Computed values

PBEsol gives InSbO<sub>3</sub> in R3m a bulk modulus of 79 GPa.
LDA predicts that BaNiO₃ in P6₃cm, hexagonal has a bulk modulus of 91 GPa.
PBEsol predicts that Pt5Au in P-62m has a bulk modulus of 260 GPa.
PET-OMAD-S (machine-learned potential) gives KGaO<sub>2</sub> in I-42d a bulk modulus of 64 GPa.
r2SCAN predicts that BaCuZn in P-6m2 has a bulk modulus of 36 GPa.
r2SCAN gives Co<sub>4</sub>Rh in I4/m a bulk modulus of 210 GPa.
r2SCAN gives MgZr<sub>2</sub>Rh<sub>3</sub> in P4/mmm a bulk modulus of 146 GPa.
r2SCAN gives K<sub>2</sub>PO<sub>3</sub>F in Pnma a bulk modulus of 32 GPa.
r2SCAN predicts that double perovskite K<sub>2</sub>LiInF<sub>6</sub> has a bulk modulus of 51 GPa.
r²SCAN+rVV10 gives LaZrRh in P4/nmm a bulk modulus of 90 GPa.
r²SCAN+rVV10 gives Ag2OF3 in P-1 a bulk modulus of 53 GPa.
r2SCAN predicts that MoRu<sub>2</sub>Ni in P4/mmm has a bulk modulus of 297 GPa.
r2SCAN gives TiTaMo<sub>2</sub> in P4/mmm a bulk modulus of 209 GPa.
PET-MAD-S 1.6 (machine-learned potential) predicts that Na<sub>2</sub>LiInCl<sub>6</sub> in R3 has a bulk modulus of 16 GPa.
r2SCAN gives CaAg<sub>2</sub>O<sub>4</sub> in I4<sub>1</sub>/a a bulk modulus of 111 GPa.
PET-OMat-S (machine-learned potential) gives Zr<sub>2</sub>FeSi<sub>2</sub> in C2/m a bulk modulus of 156 GPa.
r2SCAN predicts that La<sub>7</sub>In<sub>3</sub> in Immm has a bulk modulus of 42 GPa.
r2SCAN gives Ti<sub>4</sub>ON in Fdd2 a bulk modulus of 201 GPa.
r2SCAN gives Li3Ni2N2 in Pmm2 a bulk modulus of 70 GPa.
r2SCAN predicts that Ca3PtGa3Ge2 in P-62m has a bulk modulus of 72 GPa.
PBEsol gives Sr<sub>2</sub>Re<sub>2</sub>O<sub>9</sub> in P4/nmm a bulk modulus of 33 GPa.
r²SCAN+rVV10 gives LiCu<sub>2</sub>TaTe<sub>4</sub> in P-42m a bulk modulus of 23 GPa.
r2SCAN predicts that MgZn<sub>2</sub>As<sub>2</sub> in P-3m1 has a bulk modulus of 70 GPa.
PBEsol gives Au<sub>5</sub>Zn<sub>4</sub>Pb in P4/mmm a bulk modulus of 114 GPa.
r2SCAN predicts that Zr<sub>3</sub>V<sub>5</sub>Bi in Ama2 has a bulk modulus of 106 GPa.
r2SCAN predicts that Hf<sub>3</sub>Ta<sub>3</sub>N in Fd-3m has a bulk modulus of 173 GPa.
r²SCAN+rVV10 predicts that Ca<sub>3</sub>EuO<sub>4</sub> in P4/mmm has a bulk modulus of 116 GPa.
r²SCAN+rVV10 predicts that Ta2NbTe6 in C2/m has a bulk modulus of 40 GPa.
r2SCAN predicts that rock-salt TiC has a bulk modulus of 262 GPa. In experiments on TiC (Fm-3m), the bulk modulus is 242 GPa (cubic, polycrystal, 293 K).
r2SCAN gives TiCoRhCu in Pmmm a bulk modulus of 192 GPa.
r2SCAN gives K2TiF6 in P63mc a bulk modulus of 28 GPa.
r²SCAN+rVV10 predicts that YTe in P6<sub>3</sub>/mmc has a bulk modulus of 67 GPa. In experiments on YTe (phase not stated), the bulk modulus is 67 GPa.